thorite (ThSiO₄) by DFT-r2SCAN => self-trapping energy EST of a hole 0.42 eV, ε_STH − ε_VBM 1.63 eV
RbCdBr3 (Pnma) by r2SCAN+rVV10 => self-trapping energy EST of a hole 0.63 eV, ε_STH − ε_VBM 2.12 eV
HgSiF₆ (R-3) by DFT-r2SCAN => self-trapping energy EST of a hole 1.24 eV, ε_STH − ε_VBM 3.83 eV
Mg₂TlNaCl₆ (P-31m) by r2SCAN+rVV10 => self-trapping energy EST of a hole 0.63 eV, ε_STH − ε_VBM 1.65 eV
KTeF5 (Pnma) by DFT-r2SCAN => self-trapping energy EST of a hole 1.47 eV, ε_STH − ε_VBM 3.49 eV
TlLiSO₄ (P6₃) by r2SCAN+rVV10 => self-trapping energy EST of a hole 1.19 eV, ε_STH − ε_VBM 2.89 eV
scheelite-type BaMoO4 (I41/a) by DFT-r2SCAN => self-trapping energy EST of a hole 0.71 eV, ε_STH − ε_VBM 2.15 eV
Rb₂B₂As₂O₇ (R-3m) by DFT-r2SCAN => self-trapping energy EST of a hole 0.81 eV, ε_STH − ε_VBM 2.13 eV
SrBe3O4 (P-62c) by DFT-r2SCAN => self-trapping energy EST of a hole 0.70 eV, ε_STH − ε_VBM 1.88 eV
AlZnLiF₆ (P-31c) by DFT-r2SCAN => self-trapping energy EST of a hole 1.45 eV
B4O5S (P1) by r2SCAN+rVV10 => self-trapping energy EST of a hole 0.50 eV, ε_STH − ε_VBM 1.32 eV
CsSbF₆ (R-3) by DFT-r2SCAN => self-trapping energy EST of a hole 1.60 eV, ε_STH − ε_VBM 4.26 eV
SiPoO₄ (I4₁/amd) by DFT-r2SCAN => self-trapping energy EST of a hole 0.34 eV, ε_STH − ε_VBM 1.96 eV
Ba₂P₂O₇ (C2/c) by DFT-r2SCAN => self-trapping energy EST of a hole 1.01 eV, ε_STH − ε_VBM 2.38 eV
Sr3V2O8 (R-3m) by r2SCAN+rVV10 => self-trapping energy EST of a hole 0.79 eV, ε_STH − ε_VBM 2.24 eV